DFT results

RaSrPdO2F2 (I4mm) by r²SCAN → reflectance dip wavelength 670 nm, reflectivity at the bottom of the spectral dip 9 %
SrLa3Ru (Pm-3m) by r²SCAN → reflectance dip wavelength 650 nm, reflectivity at the bottom of the spectral dip 46 %
PtPdMg2 (No. 225) by r²SCAN → reflectance dip wavelength 430 nm, reflectivity at the bottom of the spectral dip 51 %
TaTiMg (No. 129) by r²SCAN → reflectance dip wavelength 490 nm, reflectivity at the bottom of the spectral dip 50 %
SrAg2Si2 (P4/nmm) by r²SCAN → reflectance dip wavelength 440 nm, reflectivity at the bottom of the spectral dip 28 %
SnAl2Ir2RhY3 (No. 38) by r²SCAN → reflectance dip wavelength 600 nm, reflectivity at the bottom of the spectral dip 44 %
B32 InLi by r²SCAN → reflectance dip wavelength 720 nm, reflectivity at the bottom of the spectral dip 55 %
Rh2Ti2La (No. 139) by r²SCAN → reflectance dip wavelength 430 nm, reflectivity at the bottom of the spectral dip 45 %